Computed values

| Formula | Symmetry | Theory | Cell volume V [Å³] | Number of formula units Z |
|---|---|---|---|---|
| orthorhombic RaEuTa2O7 | Immm | r²SCAN | 649.4 | 4 |